We ran r²SCAN+rVV10 on LiC$_5$H$_3$O$_4$N$_2$·H$_2$O [No. 1] and found that its stiffness coefficient c$_{44}$ is 19.6 GPa, its stiffness coefficient c$_{55}$ is 19.2 GPa, its stiffness coefficient c$_{66}$ is 30.1 GPa, its stiffness coefficient c$_{14}$ is -0.4 GPa, its stiffness coefficient c$_{15}$ is -2.3 GPa and its stiffness coefficient c$_{16}$ is 29.5 GPa.
When FeNi$_2$B [No. 62] is calculated with PBEsol+DMFT at 600 K with a fixed double counting, paramagnetic, the gap in the paramagnetic DMFT spectral function is 0.0 eV, the largest instantaneous local magnetic moment along one axis from DMFT is 2.41 μB and the max. long-lived local moment m$_z$ (DMFT, PM phase) is 1.95 μB.
When the point defect V$_{\mathrm{Te}}$ (q = 0) (site 1 of 3) in SnGe$_4$S$_2$Te$_3$ [No. 8] (vs. pure elements, 30 atoms/cell) is calculated with GGA-PBEsol, the formation energy is 1.89 eV.
When mobile holes (h⁺) in CaHgO$_2$ [No. 166] is calculated with r²SCAN with spin–orbit coupling, the largest ratio of power factor to scattering time at 300 K is 10 ×10¹⁰ W/(m K² s), the largest ratio of power factor to scattering time at 600 K is 33 ×10¹⁰ W/(m K² s) and the largest ratio of power factor to scattering time at 900 K is 53 ×10¹⁰ W/(m K² s).